Simulation summary

Cd(H2PO3)2·H2O (P-1) by r²SCAN+rVV10 shifted to the HSE06 gap -> lowest photon energy with direct absorption coefficient α_dir ≥ 1 μm⁻¹ 7.19 eV, computed optical absorption onset relative to E_g 0.20 eV, lowest photon energy with direct absorption coefficient α_dir ≥ 10 μm⁻¹ 7.62 eV, linear absorption coefficient (direct transitions, 589 nm) 0.00 per μm, limiting efficiency of a 0.5-micrometre-thick solar cell based on the direct absorption spectrum 0.0 %
KNbH2Cl8 (P-1) by r²SCAN+rVV10 shifted to the HSE06 gap -> lowest photon energy with direct absorption coefficient α_dir ≥ 1 μm⁻¹ 3.56 eV, computed optical absorption onset relative to E_g 0.09 eV, lowest photon energy with direct absorption coefficient α_dir ≥ 10 μm⁻¹ 3.65 eV, linear absorption coefficient (direct transitions, 589 nm) 0.00 per μm, limiting efficiency of a 0.5-micrometre-thick solar cell based on the direct absorption spectrum 1.0 %